DFT results

When Cu<sub>2</sub>MnSb [P4/mmm, no. 123] is calculated with r2SCAN, the hull distance is 139 meV per atom, the crystal binding energy relative to isolated atoms is 3.37 eV per atom, the DOS at the Fermi level is 0.42 per eV per atom, the unrenormalized Sommerfeld coefficient γ<sub>0</sub> is 4.00 mJ/(mol K²), the crystallographic density D<sub>x</sub> is 8.31 g/cm3 and the formation energy with SOC is 0.024 eV per atom.
We ran r2SCAN on MgNb<sub>5</sub>Rh<sub>6</sub> [P2/m, no. 10] and found that its hull distance is 55 meV per atom, its crystal binding energy relative to isolated atoms is 5.98 eV per atom, its DOS at the Fermi level is 0.68 per eV per atom, its unrenormalized Sommerfeld coefficient γ<sub>0</sub> is 19.1 mJ/(mol K²) and its crystallographic density D<sub>x</sub> is 9.80 g/cm3.